Calculations on Cu₆OF₁₁ [P1] with r2SCAN meta-GGA yield an energy above hull (E_hull) of 44 meV/atom, an atomization energy per atom of 3.67 eV atom⁻¹, a Fermi-level density of states of 0.06 per eV per atom, an unrenormalized Sommerfeld coefficient γ_0 of 2.5 mJ/(mol K²) and a mass density of 5.01 g/cm^3.

Calculations on CaLa₁₄Al [P4/mmm] with r2SCAN meta-GGA yield an energy above hull (E_hull) of 44 meV/atom, an atomization energy per atom of 3.82 eV atom⁻¹, a Fermi-level density of states of 1.24 per eV per atom, an unrenormalized Sommerfeld coefficient γ_0 of 46.9 mJ/(mol K²) and a mass density of 5.79 g/cm^3.